DFT results

PbAl2SnO6 [Amm2] | DFT (r2SCAN) | cell volume V: 225.9 Å³ | number of atoms in the cell: 20
BaSiBi2 [P21] | DFT (r2SCAN) | cell volume V: 557.1 Å³ | number of atoms in the cell: 16
h-BN | DFT (LDA) | cell volume V (Z = 2): 35.14 Å³
Hf4N [Cmce] | DFT (r2SCAN) | cell volume V: 368.2 Å³ | number of formula units Z: 4 | volume per atom: 18.41 Å³
Sn2PbSi [P21/m] | DFT-PBEsol | cell volume V: 257.2 Å³ | number of formula units Z: 2
KLaHf2O6 [Amm2] | WC | cell volume V: 273.6 Å³ | number of formula units Z: 2
KNaTiF6 [Pna21] | r²SCAN+rVV10 | cell volume V (36 atoms): 526.0 Å³ | volume per atom: 14.61 Å³
PtOTe [P3m1] | DFT-PBEsol | cell volume V: 47.93 Å³ | number of atoms in the cell: 3
K2YAuCl6 [Fm-3m] | DFT-PBE | cell volume V (Z = 4): 1228 Å³
Ni3GeTe2 [P63/mmc] | rev-vdW-DF2 | cell volume V (12 atoms): 217.8 Å³
PtTe [P63/mmc] | WC | cell volume V (Z = 2): 87.84 Å³
Li2Zn3Te4 [P-43m] | DFT (LDA) | cell volume V (Z = 1): 224.3 Å³